DFT results

At the rev-vdW-DF2 level, HMgN [P4/nmm] shows a cell volume of 67.50 Å³, a number of formula units Z of 2 and a volume per atom of 11.25 Å³.
According to SevenNet-l3i5 (machine-learned potential), Cd2Sn2AsSb3 [C2] has a volume of the unit cell of 552.7 Å³, a number of atoms in the cell of 16 and a volume per atom of 34.54 Å³.